Computed values

Formula & Symmetry & Theory & Remark & Result \\
\hline
orthorhombic MnPt₂Si & Cmcm, No. 63 & r2SCAN with spin–orbit coupling & - & magnetic anisotropy constant 3.03 MJ/m³; magnetic anisotropy field 9.3 T; magnetic hardness parameter 2.38; bound on the energy product 134 kJ/m³; spin magnetisation 0.82 T \\
La2ScSn2 & Immm & PET-OMAD-S (machine-learned potential) & without LO-TO splitting & highest zone-center phonon 215 cm⁻¹ \\
monoclinic WFe₄Sr₅O₁₅ & C2/m, No. 12 & r2SCAN+U & - & net spin moment (with spin-orbit coupling) 7.99 μB per formula unit \\
monoclinic Al₃ZnHf₃ & C2/m, No. 12 & DFT (r2SCAN) & - & states at the Fermi level per eV per atom of its element (Hf 5d) 0.78; states at the Fermi level per eV per atom of its element (Zn 3d) 0.018; states at the Fermi level per eV per atom of its element (Al 3p) 0.18 \\